We ran r2SCAN+U shifted to the HSE06 gap on Fe1 O8 V3 (No. 2) and found that its theoretical onset above band gap is 0.07 eV, its onset of direct absorption at 10 per μm is 2.81 eV, its direct absorption at 589 nm is 0.00 per μm and its efficiency of an ideal solar cell 0.5 μm thick by direct absorption is 14.4 %.
We ran r²SCAN on SrRhRuO6 (P312) (at 300 K) and found that its lattice thermal conductivity (a) is 6.9 W/(m K), its lattice thermal conductivity (b) is 6.9 W/(m K) and its lattice thermal conductivity (c) is 3.0 W/(m K).
When the junction between AgTaO<sub>3</sub> and K<sub>0.5</sub>Na<sub>0.5</sub>NbO<sub>3</sub>, coherently strained to (001)-oriented SrTiO<sub>3</sub> is calculated with a dielectric-dependent hybrid + SOC, the hole barrier from the first layer into the second is 0.564 eV, the theoretical first layer's gap is 3.285 eV and the theoretical second layer's gap is 3.110 eV.
We ran r²SCAN on O12 Rb2 Ti1 W3 (No. 5) and found that its formation energy is -2.6 eV/atom.
When B1 Li3 O8 P2 (No. 2) is calculated with r²SCAN, the elastic constant (C24) is 5.3 GPa, the elastic constant (C25) is 3.5 GPa, the elastic constant (C26) is -18.3 GPa, the elastic constant (C34) is 15.5 GPa, the elastic constant (C35) is 39.2 GPa and the elastic constant (C36) is -8.1 GPa.
When MnAl2Te4 (I-42m) is calculated with r2SCAN+rVV10, the mean linear thermal expansion at 300 K is 7.5 ppm/K, the mean linear thermal expansion from 300 to 1000 K is 7.9 ppm/K, the fully quasi harmonic thermal expansion at 300 K is 7.7 ppm/K, the mean Gruneisen parameter at 300 K is 0.61, the thermal pressure at 300 K is 0.76 MPa/K and the zero point swelling is 0.34 % of volume.
When a (0001)-oriented surface of magnesium zirconium trioxide (MgZrO<sub>3</sub>) (No. 148) (slab thickness = 9.4 Å) is calculated with r²SCAN, the surface energy is 1.3 J/m2.
When Al2 Ge1 Mg1 N4 (No. 121) is calculated with N12 (remark: without LO-TO splitting), the highest zone-center phonon is 733 cm-1.
We ran r²SCAN on Ga1 Ta4 Zn1 (No. 124) and found that its absorption of a small sphere in water (400 to 700 nm) is 12 μm²/μm³ and its absorption of a small sphere in water (700 to 1350 nm) is 4.6 μm²/μm³.
We ran r²SCAN on Au2 Mg4 Pd3 (No. 12) (remark: metallic, and in good metals electrons carry most of the heat) and found that its bulk over shear modulus is 3.05, its longitudinal sound speed is 4.09 km/s, its transverse sound speed is 1.95 km/s, its mean sound speed is 2.20 km/s, its Debye temperature is 258 K and its minimum lattice thermal conductivity is 0.69 W/(m K).
When Ga12 Hg1 P4 Rb4 Sb6 (No. 217) (temperature: 900, bands: hse06, carriers: electrons, doping: 19) is calculated with AMSET without the carriers' screening of phonons (r2SCAN's bands fitted to HSE06's, with spin-orbit coupling), the mobility of electrons at 900 K by AMSET is 61 cm²/(V s), the mobility of electrons at 900 K by AMSET along the second-best axis is 61 cm²/(V s), the share of polar phonons in the pure crystal's scattering of electrons at 900 K is 91 %, the rate at which polar phonons scatter electrons in the pure crystal at 900 K is 55.2 per ps, the mobility with 10¹⁹ electrons per cm³ at 900 K by AMSET is 52 cm²/(V s) and the conductivity with 10¹⁹ electrons per cm³ at 900 K by AMSET is 83 S/cm.
When a-Se<sub>0.61</sub>Ge<sub>0.3</sub>Te<sub>0.09</sub> is calculated with r2SCAN+rVV10 (remark: a learned potential made the glass), the density is 4.33 g/cm³.
We ran r2SCAN+U on Ni2 O15 P5 (No. 13) and found that its states at the Fermi level is 0.34 per eV per atom.
When Y4NiRu2 (R-3m) is calculated with r²SCAN, the states at the Fermi level per eV per atom of its element (Y 4d) is 0.46, the states at the Fermi level per eV per atom of its element (Ni 3d) is 0.31 and the states at the Fermi level per eV per atom of its element (Ru 4d) is 0.27.
We ran r2SCAN+rVV10 on silver tetrafluoroaurate (AgAuF<sub>4</sub>) (No. 15) and found that its mean Bader charge (Ag) is 0.84 e, its mean Bader charge (Au) is 1.51 e and its mean Bader charge (F) is -0.59 e.
When Ba2 Ge1 In1 Pd4 (No. 164) is calculated with r²SCAN, the electrons per atom (filled shells, Ba 5p) is 6.0, the band centre from the Fermi level (filled shells, Ba 5p) is -13.87 eV, the electrons per atom (filled shells, Pd 4d) is 9.5, the band centre from the Fermi level (filled shells, Pd 4d) is -2.96 eV, the electrons per atom (filled shells, In 5s) is 1.3 and the band centre from the Fermi level (filled shells, In 5s) is -5.95 eV.
When NbWTiC3 (Amm2) is calculated with PET-MAD-S 1.6 (machine-learned potential), the formation energy is -0.3 eV/atom.
We ran r2SCAN+rVV10 shifted to the HSE06 gap on Al1 Ba2 Sb1 Se5 (No. 36) and found that its refractive index at long wavelengths is 2.71, its electronic permittivity is 7.36, its refractive index at 589 nm is 3.08, its birefringence at long wavelengths is 0.173, its birefringence at 589 nm is 0.281 and its onset of direct absorption at 1 per μm is 2.30 eV.
When Na2SeO4 (Fddd) is calculated with r²SCAN, the mean phonon frequency (Na) is 180 cm-1, the mean phonon frequency (Se) is 335 cm-1 and the mean phonon frequency (O) is 436 cm-1.
We ran HSE on Ca1 Cu1 O2 (No. 14) and found that its theoretical band gap is 3.4 eV. As measured, Ca1 Cu1 O2 (P4/mmm) has a band gap of 1.5 eV.
We ran r2SCAN+U on Li2 O39 V18 (No. 12) and found that its field gradient Vzz (Li) is 0.09 ×10²¹ V/m², its field gradient's asymmetry (Li) is 0.99, its quadrupole coupling size (Li) is 0.090 MHz and its highest NQR line (Li) is 0.052 MHz.
When Rh2 V3 (No. 139) is calculated with r²SCAN, the magnetic moment is 0.0 μB/atom.
When F1 O2 Ru1 (No. 52) (calculated at 600 K) is calculated with r²SCAN, the lattice thermal conductivity within one 100 nm grain (a) is 5.8 W/(m K), the lattice thermal conductivity within one 100 nm grain (b) is 2.5 W/(m K) and the lattice thermal conductivity within one 100 nm grain (c) is 2.7 W/(m K).
We ran Ziman's formula (on r2SCAN's electron-phonon coupling, with PBEsol's spin-orbit correction) on B33 HfNi and found that its rise of the phonon-limited resistivity with temperature at 300 K in r2SCAN, with any correction for spin-orbit coupling is 0.352 % per K.
We ran r²SCAN on Ba1 Mg2 N2 (No. 164) and found that its theoretical band gap is 1.3 eV.
We ran r²SCAN on Cr2 S4 V1 (No. 8) (calculated at 300 K) and found that its frequency below which heat is carried (50%) is 78 cm-1 and its frequency below which heat is carried (90%) is 156 cm-1.
We ran PET-OMat-S (machine-learned potential) on Cd3 Cl3 P1 (No. 6) and found that its formation energy is -0.9 eV/atom.
We ran r2SCAN+rVV10 on Ag1 As2 Sr2 (No. 12) and found that its field gradient Vzz (Ag) is 18.0 ×10²¹ V/m² and its field gradient's asymmetry (Ag) is 0.29.
When As1 S1 Se2 Zn1 (No. 2) is calculated with HSE06+D3(BJ), the bulk modulus is 38 GPa.
When a selenium antisite on the phosphorus site in Cd1 In4 P4 Se1 (No. 160) (3a site at x = 0, y = 0, z = 0.05, growth conditions giving the lowest defect formation energy) is calculated with r2SCAN+rVV10 with HSE06 band edges (remark: further charges may be stable), the formation energy with Fermi level at valence band top (charge +1) is -1.03 eV and the formation energy with Fermi level at valence band top (charge 0) is 0.21 eV.
We ran r²SCAN on Ag1 Pt2 S3 (No. 164) and found that its density is 8.76 g/cm³ and its energy above competing phases is -5 meV/atom.
When Mg1 O1 Sc3 (No. 221) is calculated with SevenNet-0 (machine-learned potential), the longitudinal speed of sound in a polycrystal is 8.280 km/s, the transverse speed of sound in a polycrystal is 4.369 km/s and the elastic Debye temperature is 561.1 K.